First-principles data

When Sc₅ZrAs₆ (C2/m) is calculated with r²SCAN, the formation energy per atom is -1.56 eV atom⁻¹.
When FeCo₃Pd₂ (P3̄m1) is calculated with HSE06 (remark: doubtful: it includes the strain energy of another functional's geometry), the formation energy per atom is -0.15 eV atom⁻¹.